r2SCAN+rVV10 run on K2Sc2NpS6 [C2/m] finished: hole mass (along b) = 3.6 m_e, hole mass (along a) = 7.6 m_e
DFT-HSE06 run on triclinic La2MnCrO6 [#2] finished: computed least direct gap = 2.73 eV
DFT-PBEsol run on cubic TaIrCo4 [#216], Fe_Co defect, substituted fraction x = 1/16 finished: lattice constant a = 6.589 Å, mean distance from the doped site to its 6 nearest neighbours = 2.321 Å, change in volume per atom = 0.228 %
r2SCAN+rVV10 and r2SCAN run on orthorhombic arsenic(III) selenide (As2Se3) [#62] finished: electron Frohlich coupling = 1.13, electron polaron binding = 17 meV, mean longitudinal polar phonon = 16 meV
DFT-HSE06 run on rhombohedral Pd3In [#166] finished: density of states within about 0.4 eV of the Fermi level = 0.527 states/eV per atom
r2SCAN+U run on monoclinic Sr2TiMoO6 [#12] finished: mean electron effective mass = 0.70 m_e
DFT-r2SCAN run on tetragonal YRS (YbRh2Si2) [#139], (1 0 3) surface, outermost layer Rh, subsurface Si finished: work function = 4.02 eV
r2SCAN+U+rVV10 run on rhombohedral ferric bromide (FeBr3) [#148] finished: bulk modulus = 18 GPa
DFT-r2SCAN run on tetragonal Pt4GaSi [#123] finished: resistivity from phonons at 300 K (in the basal plane) = 3.006 μΩ cm, resistivity from phonons at 300 K (along c) = 2.912 μΩ cm, electron-phonon coupling constant λ = 0.102, electrons' mean free path at 300 K = 61.28 nm
DFT-HSE06 run on BaAl2Te4 [P4/nbm] finished: electronic permittivity = 6.10, refractive index = 2.47, birefringence = 0.217, reflectance below the gap = 0.179, electronic polarisability = 36.9 Å³ per formula unit
HSE12 run on orthorhombic TaRuNiCu [#47] finished: volume = 13.1 Å³/atom
r2SCAN+rVV10 shifted to the HSE06 gap run on orthorhombic KCdICl2 [#63] finished: refractive index at long wavelengths = 1.90, electronic permittivity = 3.62, refractive index at 589 nm = 1.96, birefringence at long wavelengths = 0.062, birefringence at 589 nm = 0.087, Abbe number = 20
r2SCAN with HSE06 band edges run on tetragonal Hg2CdZnS4 [#121], Va_S defect, growth conditions giving the lowest defect formation energy (remark: further charges may be stable) finished: formation energy with Fermi level at valence band top (charge +2) = -0.40 eV, formation energy with Fermi level at valence band top (charge 0) = 1.27 eV
r2SCAN+rVV10 with HSE06 band edges run on zinc-blende cadmium telluride, H_i defect, growth conditions giving the lowest defect formation energy finished: formation energy with Fermi level in mid gap = 1.85 eV
r2SCAN+rVV10 run on orthorhombic Rb2Pt3Te4 [#69] finished: field gradient Vzz (Rb) = 3.44 ×10²¹ V/m², field gradient's asymmetry (Rb) = 0.23, quadrupole coupling size (Rb) = 11.1 MHz, highest NQR line (Rb) = 5.61 MHz, field gradient Vzz (Te) = -7.32 ×10²¹ V/m², field gradient's asymmetry (Te) = 0.01
DFT-r2SCAN run on kozyrevskite (Cu4O(AsO4)2) finished: electron density of states mass = 7.6 m_e, effective density of conduction states at 300 K = 5.2e+20 per cm³, distance to the next conduction band of its spin = 0.04 eV, hole mass = 18 m_e, hole density of states mass = 11 m_e, effective density of valence states at 300 K = 9e+20 per cm³